## TmCuPb (P63mc)
r2SCAN meta-GGA results
shortest Cu–Pb distance: 2.73 Å
shortest Tm–Cu distance: 2.88 Å

## Ag4NiCo2MnO8 (P2/m)
r²SCAN+U results
remark: the magnetic order is undecided
largest atomic magnetic moment: 2.65 μ_B
magnetization: 0.06 T
energy of the lowest non-ferromagnetic order relative to the ferromagnetic state: -22 meV per magnetic atom